| Formula | Functional | Lattice energy [kJ/mol] |
|---|---|---|
| CO2-III | r2SCAN+D3 | 27.7 |